First-principles data

* SrSn3 (Pm-3m, No. 221): PBEsol conventional cell volume 109.3 Å³, number of formula units Z 1, volume per atom 27.32 Å³
* Pb3SnS4 (Cmmm, No. 65): r2SCAN cell volume 418.6 Å³, number of formula units Z 2, volume per atom 26.16 Å³
* Rh2Te (Pnma): r2SCAN unit cell volume 202.2 Å³, number of atoms in the cell 12, volume per atom 16.85 Å³
* Rb3PaU3Te8 (R-3m, No. 166): r2SCAN+rVV10 volume of the conventional unit cell (hexagonal axes) 1843 Å³, number of atoms in the cell 45
* MnZnTe2 (Cm, No. 8): LDA unit cell volume 224.1 Å³, number of formula units Z 2
* LaY2In3 (P4/mmm, No. 123): PBEsol unit-cell volume (6 atoms) 160.7 Å³
* Sr2NiH4 (I4/mmm, No. 139): vdW-DF3-opt2 unit cell volume (Z = 2) 196.0 Å³
* GdAu2Si2 (I4/mmm, No. 139): PBEsol volume of the conventional unit cell (10 atoms) 181.7 Å³